According to rev-vdW-DF2, the NbWMo<sub>4</sub> (100) surface (space group Cmm2) (9.5 Å film) has a WF of 3.83 eV.

According to BLYP, the (010) surface of η-AuSn4 (space group Ccce) (17.6 Å film) has a WF of 3.71 eV.

At the r²SCAN level, the LaNi<sub>2</sub>Al<sub>3</sub> (100) surface (space group Cmcm) (NiAl-terminated, with NiAl beneath) shows a WF of 4.44 eV.

According to r²SCAN, the Fe<sub>6</sub>Ga<sub>2</sub>Al (010) surface (space group C2/m) has a WF of 4.70 eV.

At the r²SCAN level, the VCr<sub>2</sub>P<sub>3</sub> (11-20) surface (space group P6<sub>3</sub>/mcm) shows a WF of 5.32 eV.

According to r²SCAN, a (100) slab of LuFe<sub>4</sub>Ge<sub>2</sub> (about 10 Å thick, with Sn for the outermost Ge) (remark: doubtful) has a WF of 4.53 eV.

At the r²SCAN level, the Mg<sub>5</sub>Pd<sub>10</sub>Si<sub>16</sub> (110) surface (space group F-43m) (terminated by 3 Si (out of 4 Si), with Mg beneath) shows a WF of 4.43 eV.

At the GGA-PBEsol level, the Y<sub>3</sub>Zn<sub>2</sub>Si<sub>4</sub> (010) surface (space group C2/m) (8.1 Å film) shows a WF of 4.12 eV.